{"formula": "tetragonal PdMoTi₂", "sg": "P4/mmm, #123", "xc": "HSE", "formation energy from the elements [eV/atom]": -0.47}
{"formula": "orthorhombic Mg₂GeO₄", "sg": "Imma, #74", "xc": "r²SCAN", "formation energy from the elements [eV/atom]": -2.57}